Calculated properties

Zr₅Ga₃ (space group P6₃/mcm, No. 193) by DFT (r2SCAN) → magnetic moment per formula unit 1.19 μB